DFT results

Formula & Space group & Theory & Shift in formation energy E_f on going from DFT to RPA [eV per atom] \\
\hline
Ti3SiC2 & P63/mmc & derived from VASP (r2SCAN) and from the RPA on formation and cohesion (on r2SCAN's orbitals) & 0.068 \\